Computed values

Task: estimate the r²SCAN+SOC result for electrons as charge carriers in ZnCdTe<sub>2</sub> (space group Cm).
Answer: thermoelectric power (TEP) at 300 K with doping of 1e+18 per cubic centimetre -213 uV/K, thermoelectric power (TEP) at 300 K with doping of 1e+19 per cubic centimetre -71 uV/K and thermoelectric power (TEP) at 300 K with doping of 1e+20 per cubic centimetre -26 uV/K

Q: What does PBE0 give for the vacancy–N complex (Vac<sub>In</sub>–N<sub>O</sub>) in cubic indium oxide?
A: The (4+/2+) level relative to the valence band maximum is 1.39 eV and the (2+/0) level relative to the valence band maximum is 2.76 eV.